DFT results

Crystal & Symmetry & Method & Result \\
\hline
wurtzite GaAs & P6$_3$mc & DFT (LDA) & cell volume V 88.76 Å³; number of formula units Z 2; volume per atom 22.19 Å³ \\
orthorhombic Zn$_2$AlO$_2$N & Cmc2$_1$ & DFT (r2SCAN) & cell volume V (Z = 4) 270.5 Å³ \\
tetragonal Ni$_2$CuAl & I$\bar{4}$m2 & DFT-PBEsol & cell volume V (Z = 2) 89.89 Å³; volume per atom 11.24 Å³ \\
hexagonal Ca$_6$Ag$_6$As$_5$P & P$\bar{6}$ & DFT-PBEsol & cell volume V (Z = 1) 366.8 Å³ \\
Cd3HgSe4 & P3m1 & Stillinger-Weber (force field) & cell volume V 444.7 Å³; number of formula units Z 2 \\
CsKMg2Sb2 & P4mm & PET-OMat-S+D3(BJ) (machine-learned potential) & cell volume V 200.8 Å³; number of atoms in the cell 6; volume per atom 33.47 Å³ \\
cubic Th$_2$SbTe & Fm$\bar{3}$m & DFT (r2SCAN) & cell volume V (Z = 4) 460.8 Å³ \\
B2SeS2 & P21/m & r²SCAN+rVV10 & cell volume V (20 atoms) 437.0 Å³ \\
cubic Cu$_7$Ag & Fm$\bar{3}$m & HSE12s & cell volume V (Z = 4) 414.2 Å³ \\
tetragonal Zr$_2$HfCN$_2$ & I4/mmm & DFT-PBEsol & cell volume V (Z = 2) 143.4 Å³; volume per atom 11.95 Å³ \\
CSi3 & P3m1 & PET-OMat-S (machine-learned potential) & cell volume V 59.02 Å³; number of atoms in the cell 4 \\
Mg2VO3 & Fddd & r²SCAN+U & cell volume V 916.8 Å³; number of formula units Z 16 \\
hexagonal ZrNiP & P6$_3$/mmc & PET-OMat-S (machine-learned potential) & cell volume V (Z = 2) 89.04 Å³ \\
orthorhombic K$_2$LiGeBr$_5$ & Cmc2$_1$ & r²SCAN+rVV10 & cell volume V (Z = 4) 1057 Å³; volume per atom 29.36 Å³ \\
monoclinic Pd$_2$Au$_3$Cu$_2$Si$_3$ & P2/m & DFT-PBEsol & cell volume V 151.7 Å³; number of formula units Z 1; volume per atom 15.17 Å³ \\
orthorhombic MoP & Pnma & HSEsol & cell volume V 111.5 Å³; number of atoms in the cell 8 \\
orthorhombic Na$_2$AmO$_2$(BO$_3$) & Cmcm & DFT (r2SCAN) & cell volume V 448.2 Å³; number of formula units Z 4 \\
triclinic La$_{18}$Ir$_3$CoNi$_2$ & P$\bar{1}$ & DFT (r2SCAN) & cell volume V (24 atoms) 829.9 Å³ \\
tetragonal AgGaSn & I4mm & DFT-PBEsol & cell volume V (6 atoms) 119.8 Å³ \\
monoclinic LuZrAu$_4$ & C2/m & DFT-PBE & cell volume V (Z = 2) 235.8 Å³ \\
trigonal BaSr$_2$Ti$_3$O$_9$ & P$\bar{3}$m1 & SevenNet-0 (machine-learned potential) & cell volume V (Z = 1) 188.4 Å³; volume per atom 12.56 Å³ \\
MoWTi2Si2Ge6 & C2 & PET-OMAD-S (machine-learned potential) & cell volume V (24 atoms) 353.6 Å³ \\
orthorhombic PbZrF$_6$ & Cmme & DFT (r2SCAN) & cell volume V 451.5 Å³; number of formula units Z 4; volume per atom 14.11 Å³ \\
rhombohedral CaThGe$_3$O$_9$ & R$\bar{3}$ & DFT (r2SCAN) & cell volume V (hexagonal axes) 992.0 Å³; number of atoms in the cell 84 \\